Computed values

| Formula | Symmetry | System | Method | Remark | Result |
|---|---|---|---|---|---|
| TaVSi2As2 | P4mm | - | MS-PBEl | - | ΔEf -0.46 eV/atom |
| Ba4Pb2BiAsSb2 | Pm | - | PET-MAD-S 1.6 (machine-learned potential) | - | lowest zone-center optical phonon frequency (negative if imaginary) 27.32 cm-1 |
| Im-3m Na(110) on Pbcn V2C(110) | - | - | r²SCAN+rVV10 | - | shortest film–substrate distance 2.56 Å |
| C9H14AgN5S3 | P63/m | - | r²SCAN+rVV10 | - | square root of the per-axis mean-square displacement (MSD) of Ag at 0 K 0.060 Å; square root of the per-axis mean-square displacement (MSD) of C at 0 K 0.069 Å; square root of the per-axis mean-square displacement (MSD) of N at 0 K 0.074 Å; square root of the per-axis mean-square displacement (MSD) of H at 0 K 0.136 Å; square root of the per-axis mean-square displacement (MSD) of S at 0 K 0.068 Å |
| Ba5RhAu2 | C2/c | - | r2SCAN | - | ħω_p 1.53 eV; rms electron group velocity at EF 2.28 ×10⁵ m/s; bulk resistivity × electron mean free path 51.0 ×10⁻¹⁶ Ω m²; minimum plasma frequency 1.47 eV; maximum plasma frequency 1.58 eV; resistivity scaling figure of merit ρλ for the best axis 48.9 ×10⁻¹⁶ Ω m² |
| zincite (ZnO) | - | As substituting for O, in the growth that favours it most | r²SCAN with HSE06 band edges | further charges may be stable | energy of formation for net charge +3 with the electron chemical potential at the VBM -0.39 eV; energy of formation for net charge +2 with the electron chemical potential at the VBM 0.61 eV; energy of formation for net charge +1 with the electron chemical potential at the VBM 1.41 eV; energy of formation for net charge 0 with the electron chemical potential at the VBM 2.82 eV; energy of formation for net charge -1 with the electron chemical potential at the VBM 4.82 eV |
| Mg2Zn2Ga3 | C2/m | - | r2SCAN | - | maximum ρλ over the transport axes 16.3 ×10⁻¹⁶ Ω m² |
| Ti3Co | Cmcm | - | r2SCAN | - | Ti 3d PDOS at EF (states/eV/Ti atom) 0.82; Co 3d PDOS at EF (states/eV/Co atom) 0.45 |
| Fr3CoF6 | P-1 | - | r²SCAN+U shifted to the HSE06 gap | - | index of refraction at 589 nm for light polarized 53° from the c-axis 1.59; RI at 589 nm (vibration direction 35° from b) 1.60; index of refraction at 589 nm for light polarized 38° from the c-axis 1.61 |
| NaPrO2 | I4_1/amd | Pr-on-Na antisite, in the growth that favours it most | r²SCAN with HSE06 band edges | further charges may be stable | energy of formation for net charge +2 with the electron chemical potential at the VBM -5.86 eV |
| K2Fe2O(BO3)2 | P321 | - | r²SCAN+U | - | number of electrons in occupied 2p states per O atom 5.1; barycentre of the filled part of the O 2p band referenced to the valence band edge Ev -2.65 eV |
| C19H16FeOS | P1 | - | r²SCAN+rVV10 | - | energy above hull (E_hull) 226 meV per atom; cohesion energy 5.13 eV/atom; mass per unit volume 1.62 g/cm^3 |